First-principles data

compound & space group & system & theory & remark & result \\
\hline
C$_8$H$_{16}$CuN$_8$Ni & P$\bar{1}$ & - & HSE06 & - & highest Cu on-site moment magnitude within atom-centered spheres 0.70 μ_B \\
TiRe2S4Se2 & P3m1 & - & PBEsol+DMFT & - & largest screened d-shell local moment in the paramagnetic phase 0.055 μ_B; highest instantaneous on-site magnetic moment of the d electrons 1.496 μ_B; ratio of the quasiparticle effective mass to the band mass 1.025 \\
Ba$_3$Bi$_2$Te$_2$S$_4$ & R$\bar{3}$m & (0001)-oriented surface, Te termination above Bi, from the bulk band edges & HSE06 & - & valence band maximum below the vacuum level 5.69 eV \\
α-ditin pyrophosphate & P2$_1$/c & - & r2SCAN & has imaginary modes & maximum imaginary frequency in the phonon spectrum (given as negative) -88 cm^-1; highest phonon frequency ω$_{max}$ 1206 cm^-1; highest LO phonon frequency at Γ 1206 cm^-1 \\
Nb$_3$B$_3$C & Cmcm & (0 1 0)-oriented surface & r2SCAN & - & surface formation energy 2.32 J m-2 \\
Ti$_4$ZnC$_2$P & P$\bar{6}$m2 & - & MACE-MPA-0 (machine-learned potential) & - & heat of formation -0.82 eV atom⁻¹ \\
HfMoCo$_4$ & F$\bar{4}$3m & - & r2SCAN & - & ε″ (interband, 3 eV) 26; ε″ (interband, 5 eV) 7.5 \\
Li$_6$MgI$_8$ & Fm$\bar{3}$m & (1 1 0)-oriented surface & r2SCAN & - & surface formation energy 0.18 J m-2 \\
TiSiTe$_3$ & R$\bar{3}$ & - & r²SCAN+rVV10 & - & density-of-states mass of conduction electrons 4.3 m0; N$_c$ at 300 K 2.3e+20 cm^-3; splitting between the lowest CB and the next like-spin CB 0.01 eV; m$_h$* 2.7 m0; hole DOS mass m$_{dh}$ 5.6 m0; effective valence band density of states (300 K) 3.4e+20 cm^-3 \\
ordered Hf$_{0.5}$Zr$_{0.5}$NbGe & I4mm & - & mBEEF & - & volume 18.0 Å³ per atom \\
Sc$_6$RuP$_2$ & P$\bar{6}$2m & - & r2SCAN & - & nearest-neighbour Sc–Ru distance 2.65 angstrom; nearest-neighbour Sc–P distance 2.74 angstrom \\
Sr2MnNi3Ge4 & P-4m2 & - & r2SCAN & - & on-site magnetic moment m_Mn 3.62 μ_B \\
Hf$_2$RuGa$_3$ & P6$_3$/mmc & - & r2SCAN & - & on-site magnetic moment m_Hf 0.18 μ_B; on-site magnetic moment m_Ru 0.05 μ_B \\
TiNbVW & F$\bar{4}$3m & -0.75% biaxial strain in the (001) plane & PET-OMAD-S (machine-learned potential) & - & lowest zone-center optical phonon frequency (negative if imaginary) 147.4 cm^-1 \\
W$_2$MoTe$_4$Se$_2$ & P3m1 & - & r²SCAN+SOC & The undoped crystal's own electrons and holes change the coefficient by 10 μV/K or more up to 10¹⁸ per cm³ at 300 K, up to 10¹⁹ at 600 K and up to 10²⁰ at 900 K, and the second set's often at heavier doping and lower temperature too. Those values, of which some even have their sign reversed, hang on the gap, and on giving electrons and holes the same relaxation time. r2SCAN usually makes a gap too narrow. HSE06 gives these bands a gap of 0.38 eV & undoped electrical conductivity over relaxation time along the a axis at 300 K 0.050 ×10¹⁸ per Ω m s; undoped electrical conductivity over relaxation time along the a axis at 600 K 0.78 ×10¹⁸ per Ω m s; undoped electrical conductivity over relaxation time along the a axis at 900 K 2.3 ×10¹⁸ per Ω m s \\
NaBeSb & P6$_3$/mmc & at 300 K & r2SCAN & - & κ$_L$,a 9.5 W/m·K; b-direction phonon thermal conductivity k$_{ph}$ 9.5 W/m·K; c-axis lattice thermal conductivity 1.4 W/m·K \\